DFT results

Q: What does r2SCAN+U give for the nickel gold gallium oxide NiAu2GaO6 in C2/c?
A: The maximum phonon frequency is 752 1/cm, the DOS-weighted average phonon frequency ωav is 373 1/cm, the Debye characteristic temperature from the first moment of the phonon spectrum is 715 K, the largest frequency gap in the phonon band structure is 44 1/cm, the energy of zero-point lattice vibrations is 69.3 meV atom⁻¹ and the cv at 298 K is 0.301 kJ/(kg K).

Task: estimate the r²SCAN result for the manganese cobalt gallium silicide Mn4Co8GaSi3 in R-3m.
Answer: average Bader volume of Mn 9.6 Å³, average Bader volume of Co 11.4 Å³, average Bader volume of Ga 11.4 Å³ and average Bader volume of Si 11.6 Å³